With r²SCAN, we obtain for SrZnGa in No. 44 (remark: metallic, and in good metals electrons carry most of the heat) an electronic thermal conductivity by Wiedemann Franz at 300 K of 15 W/(m K), a bulk over shear modulus of 1.43, a longitudinal sound speed of 4.03 km/s, a transverse sound speed of 2.42 km/s, a mean sound speed of 2.68 km/s, a Debye temperature of 278 K and a minimum lattice thermal conductivity of 0.60 W/(m K).
With r²SCAN, we obtain for CaPd2SiP in No. 107 (remark: metallic, and in good metals electrons carry most of the heat) an electronic thermal conductivity by Wiedemann Franz at 300 K of 29 W/(m K), a bulk over shear modulus of 2.58, a longitudinal sound speed of 5.46 km/s, a transverse sound speed of 2.76 km/s, a mean sound speed of 3.10 km/s, a Debye temperature of 359 K and a minimum lattice thermal conductivity of 0.93 W/(m K).
Calculations on Sr2Pt2In in Immm with r²SCAN (remark: metallic, and in good metals electrons carry most of the heat) yield an electronic thermal conductivity by Wiedemann Franz at 300 K of 26 W/(m K), a bulk over shear modulus of 2.44, a longitudinal sound speed of 3.50 km/s, a transverse sound speed of 1.80 km/s, a mean sound speed of 2.01 km/s, a Debye temperature of 205 K and a minimum lattice thermal conductivity of 0.46 W/(m K).
With r²SCAN, we obtain for ErZn12 in I4/mmm (remark: metallic, and in good metals electrons carry most of the heat) an electronic thermal conductivity by Wiedemann Franz at 300 K of 73 W/(m K), a bulk over shear modulus of 1.58, a longitudinal sound speed of 4.68 km/s, a transverse sound speed of 2.74 km/s, a mean sound speed of 3.04 km/s, a Debye temperature of 367 K and a minimum lattice thermal conductivity of 0.93 W/(m K).